Crystal; Space group; System; Functional; Fe IS vs. α-Fe [mm/s]; Fe quadrupole splitting [mm/s]; Electric field gradient (EFG) V_zz at iron nuclei [×10²¹ V/m²]; EFG asymmetry parameter η at the Fe site
TaFeP; Pnma; 57Fe nuclear gamma resonance (NGR) spectrum; r2SCAN; 0.22; 0.37; 2.01; 0.81